Crystal	Symmetry	Theory	Result
Ta1 Ti3	I4/mmm, No. 139	TM	volume of the conventional unit cell 139.1 Å³; number of atoms in the cell 8; volume per atom 17.39 Å³
Nb2 Rh9 V1	P6$_{3}$/mmc, No. 194	PBE	volume of the unit cell (24 atoms) 347.8 Å³
As2 Ru3	P2$_{1}$/m, No. 11	r2SCAN+rVV10	volume of the conventional unit cell (10 atoms) 145.0 Å³; volume per atom 14.50 Å³
PdI3Cl	Cc	r2SCAN+rVV10	cell volume 623.6 Å³; number of atoms in the cell 20
O6 Sn2 Ti1 Zr1	P4mm, No. 99	SCAN	conventional cell volume 135.4 Å³; number of atoms in the cell 10
FeGaN2	Pna21	r2SCAN	conventional cell volume 182.1 Å³; number of formula units Z 4; volume per atom 11.38 Å³
BaCdO2	Pnma	r2SCAN	volume of the unit cell 270.7 Å³; number of atoms in the cell 16; volume per atom 16.92 Å³
Hg3 S2 Te2 Zn1	Amm2, No. 38	LDA	unit-cell volume 438.8 Å³; number of formula units Z 2
P1 Sc1	F$\bar{4}$3m, No. 216	r2SCANh	unit cell volume (Z = 4) 207.7 Å³; volume per atom 25.96 Å³
Heusler Ni2TiGa	Fm-3m	vdW-DF-cx	unit cell volume 197.8 Å³; number of formula units Z 4
P2 Pb1 Zn1	I$\bar{4}$2d, No. 122	HSE06	cell volume 383.0 Å³; number of atoms in the cell 16
Au1 Pt1	P$\bar{6}$m2, No. 187	PET-OMat-S (machine-learned potential)	cell volume 33.43 Å³; number of atoms in the cell 2
hexagonal LiO	-	PBE	volume of the unit cell (8 atoms) 66.25 Å³
Al1 Ga1 Sb2	I$\bar{4}$2d, No. 122	HSE06+D3	cell volume 446.1 Å³; number of formula units Z 4
Hf1 Se6 Zr2	R$\bar{3}$, No. 148	PET-MAD-S 1.6+D3(BJ) (machine-learned potential)	unit-cell volume (hexagonal axes) 681.6 Å³; number of atoms in the cell 27; volume per atom 25.24 Å³
ScFe4P2	P42/mnm	PBEsol	volume of the unit cell 162.5 Å³; number of formula units Z 2
Ca3 O7 Ru2	I4/mmm, No. 139	SevenNet-0 (machine-learned potential)	unit cell volume (Z = 2) 303.9 Å³; volume per atom 12.66 Å³
O6 Ra1 Sn1 Te1	P312, No. 149	r2SCAN	cell volume (Z = 1) 148.8 Å³
Se1 Zr1	P4/nmm, No. 129	PBEsol	cell volume V 78.50 Å³; number of formula units Z 2; volume per atom 19.63 Å³
Hg1 Pb1 Se4 Zn2	P3m1, No. 156	r2SCAN	unit cell volume (Z = 1) 223.5 Å³; volume per atom 27.94 Å³
SrPtSi2	R-3m	HSE06	unit cell volume (hexagonal axes) 247.8 Å³; number of atoms in the cell 12
Ag1 Cu1 In2 S8 Sn2	Imm2, No. 44	r2SCAN	unit-cell volume (Z = 2) 608.7 Å³
Au3In20TiSe32	Fmm2	r2SCAN+rVV10	unit cell volume 6362 Å³; number of atoms in the cell 224
Hf1 Mg5	Cmmm, No. 65	vdW-DF3-opt2	cell volume (12 atoms) 261.2 Å³
Ga2AlNAs2	I-4m2	PBEsol	cell volume 220.8 Å³; number of atoms in the cell 12
Mg3Zr2TiPd6	Immm	PBEsol	cell volume V (24 atoms) 394.3 Å³; volume per atom 16.43 Å³
Cu1 Hf3 Sc1 Te2 Zr2	Amm2, No. 38	r2SCAN+rVV10	cell volume 376.4 Å³; number of atoms in the cell 18; volume per atom 20.91 Å³
As1 Ga2 In1 P2	P3m1, No. 156	r2SCAN	unit cell volume (6 atoms) 137.1 Å³; volume per atom 22.85 Å³
C1 O2 Ti2	I$\bar{4}$m2, No. 119	PBE+D3(BJ)	unit cell volume (10 atoms) 125.5 Å³
Al1 As1 S1 Si1	P3m1, No. 156	rVV10	unit-cell volume (4 atoms) 92.47 Å³
Ge1 Sn1 Te2	R3m, No. 160	r2SCAN+rVV10	cell volume V (hexagonal axes) 372.7 Å³; number of formula units Z 3
Ca1 O3 Pd1	P6$_{3}$/mmc, No. 194	PET-MAD-S 1.6 (machine-learned potential)	cell volume 124.9 Å³; number of atoms in the cell 10; volume per atom 12.49 Å³